[BLYP] D019 GeMn3: unit cell volume = 102.1 Å³, number of atoms in the cell = 8
[DFT-r2SCAN] Ni3Pt2Sn4 (P3m1): unit-cell volume = 157.0 Å³, number of atoms in the cell = 9, volume per atom = 17.44 Å³
[DFT-r2SCAN] AlBeGaIr5Zn2 (P4mm, tetragonal): volume of the conventional unit cell = 130.3 Å³, number of formula units Z = 1
[DFT-PBE] intermetallic Y3MnNi5 (R-3, rhombohedral): unit cell volume (hexagonal axes, 54 atoms) = 908.3 Å³
[r2SCAN+rVV10] C4H8Br2CuN2O4 (C2/c, monoclinic): cell volume (Z = 4) = 927.4 Å³, volume per atom = 11.04 Å³
[DFT-PBEsol] ordered LaTa0.5Nb0.5O4 (P2, monoclinic): volume of the unit cell = 162.4 Å³, number of atoms in the cell = 12
[DFT-r2SCAN] zirconium carbide (Zr4C3) (P2/c, monoclinic): volume of the conventional unit cell (Z = 2) = 210.6 Å³
[SevenNet-l3i5 (machine-learned potential)] tantalum niobium nickel silicide (TaNbNi2Si2) (Pmn21, orthorhombic): unit-cell volume = 163.1 Å³, number of formula units Z = 2
[DFT-r2SCAN] intermetallic CrIrAl2 (Fm-3m, cubic): cell volume = 219.8 Å³, number of formula units Z = 4
[DFT-PBEsol] intermetallic Ti6IrAu (Pm-3, cubic): cell volume (Z = 1) = 124.9 Å³
[DFT-r2SCAN] barium holmium palladium oxide (BaHo2PdO5) (P4/mbm, tetragonal): conventional cell volume (18 atoms) = 245.5 Å³
[MACE-MPA-0 (machine-learned potential)] TiNbC2 (P-6m2): cell volume V (4 atoms) = 51.30 Å³
[PET-OMat-S (machine-learned potential)] barium aluminum hafnium oxide (BaAl2HfO6) (P4/mmm, tetragonal): cell volume V (10 atoms) = 107.1 Å³, volume per atom = 10.71 Å³
[PET-MAD-S 1.6+D3(BJ) (machine-learned potential)] bismuth iodide (BiI3) (P-31m, trigonal): cell volume V (Z = 2) = 338.5 Å³
[DFT-HSE06] Ag5Cu (Pmmm): unit cell volume (6 atoms) = 101.0 Å³, volume per atom = 16.83 Å³
[rMS-RPBEl] MnN2Si (P63/mmc, hexagonal) (remark: not the ground state): unit-cell volume = 81.26 Å³, number of formula units Z = 2